First-principles data

Calculations on Cs2Ra2V3F12 (space group R-3) with r2SCAN+U yield a unit-cell volume (hexagonal axes) of 997.5 Å³ and a number of atoms in the cell of 57.
Calculations on Ag8S3O (space group F-43m) with LDA yield a unit-cell volume of 1086 Å³ and a number of atoms in the cell of 48.
Calculations on Rb3BiPu2O9 (space group P3m1) with r²SCAN yield a unit-cell volume (15 atoms) of 245.7 Å³ and a volume per atom of 16.38 Å³.
Calculations on Al2TeSe4 (space group I4/m) with r2SCAN+rVV10 yield a unit-cell volume of 361.9 Å³, a number of atoms in the cell of 14 and a volume per atom of 25.85 Å³.
With r²SCAN, we obtain for CaLaGa (space group P63/mmc) a unit-cell volume (6 atoms) of 172.9 Å³ and a volume per atom of 28.82 Å³.
Calculations on La2Cu2O5 (space group C2/m) with r²SCAN yield a unit-cell volume of 252.9 Å³ and a number of atoms in the cell of 18.
Calculations on HfNbCu2 (space group P4mm) with r²SCAN yield a unit-cell volume of 63.36 Å³ and a number of formula units Z of 1.
With r2SCAN+rVV10, we obtain for TiReRuSb (space group P4/nmm) a unit-cell volume of 123.5 Å³ and a number of formula units Z of 2.